Q: What does PBE give for potassium magnesium trifluoride fluoroperovskite?
A: The ΔE_f is -3.27 eV atom⁻¹.

Task: estimate the r²SCAN result for the calcium platinum arsenide CaPt4As2 in P4_2/mnm, tetragonal.
Answer: total magnetic moment per atom 0.00 Bohr magnetons per atom

In experiments on BaF2 (Fm-3m), the shear modulus is 25.1 GPa (frankdicksonite, 298 K), the Young's modulus is 65.8 GPa, the C11 is 91.99 GPa (single crystal, 298 K), the C12 is 41.8 GPa (single crystal, 298 K), the C44 is 25.68 GPa (single crystal, 298 K) and the Poisson's ratio is 0.31 (cubic, 293 K, polycrystal average from single-crystal data).
Task: estimate the PBEsol result for fluorite-type barium fluoride.
Answer: Voigt–Reuss–Hill shear modulus 26.04 GPa, aggregate Young's modulus Y (VRH) 68.64 GPa, elastic modulus C11 96.96 GPa, elastic modulus C12 45.63 GPa, elastic modulus C44 26.30 GPa and Hill-averaged Poisson ratio 0.318

Q: What does PBE give for the strontium titanium ruthenium oxide Sr3TiRu2O9 in Cmmm, orthorhombic (+1.5% uniaxial strain along [100])?
A: The theoretical bandgap is 0.00 eV.

Task: estimate the r2SCAN+U fit to orders, Monte Carlo result for the rubidium manganese chloride RbMnCl4 in R-3, rhombohedral (transition: Curie).
Answer: Curie temperature from energy mapping 258 K

Q: What does r2SCAN+rVV10 give for the thallium mercury tantalum oxide TlHg2TaO6 in R-3, rhombohedral?
A: The ΔE_f is -1.45 eV atom⁻¹.

Task: estimate the PBE0@PBE result for AlBP2 in R3m, rhombohedral (-1.5% biaxial strain in the (11-20) plane).
Answer: theoretical direct band gap 2.909 eV

Q: What does VASP (HSE06 on PBE+U geometries) give for Al6Ga30N36 containing the P–Be defect complex?
A: The defect level (VBM = 0) is 1.332 eV, the peak temperature in deep level transient spectroscopy is 643 K, the PL energy is 1.88 eV and the coefficient of radiative electron capture is 0.986 10⁻¹³ cm³/s.

Q: What does r²SCAN give for europium oxysulfate in I-42m, tetragonal (remark: the magnetic order is undecided)?
A: The maximum atomic magnetic moment μ_max is 5.98 μB, the net magnetization is 1.16 T and the magnetic energy difference ΔE = E_other − E_FM (lowest-energy other order) is 0.6 meV per magnetic atom.

Q: What does PW91 give for magnesium germanium nitride in R-3m, rhombohedral (+3% biaxial strain in the (0001) plane)?
A: The harmonic average of the effective mass of holes over crystal directions is 0.475 m_0, the energy difference ΔE with respect to the unstrained lattice is 25.89 meV/atom and the avg. in-plane stress (+ = tension) is 13.54 GPa.

Q: What does PBE give for the palladium platinum silicide Pd2Pt4Si3 in I-4m2, tetragonal?
A: The atomic volume is 15.8 Å³/atom.

Task: estimate the r²SCAN result for Ce3Ni2Al3B in P-62m.
Answer: density ρ 6.32 g/cm³, formation energy ΔE_cp relative to the most competing phases 202 meV/atom, cohesive energy per atom 4.59 eV atom⁻¹ and DOS at the Fermi level 1.01 per eV per atom

Q: What does r²SCAN give for CsSn in I-4?
A: The total magnetic moment per atom is 0.00 Bohr magnetons per atom.

Q: What does DD-r2SCANH with spin-orbit coupling give for Tl2(OH)Cl in P2_1/m, monoclinic?
A: The DD-r²SCANH E_g(min. direct) − E_g(fundamental) is 0.26 eV.

Task: estimate the HSE06 result for the potassium molybdenum bromide KMo2Br7 in Fmm2, orthorhombic.
Answer: theoretical bandgap 2.55 eV

Task: estimate the DFT code (r2SCAN) result for AlSb with a GaSb content of 50% and zinc doping of 10^17.6 cm⁻³, for a growth temperature of 500 °C and an anion share of 0.27.
Answer: log₁₀ of the hole density in cm⁻³ 17.53 and chemical-potential supersaturation -0.768 eV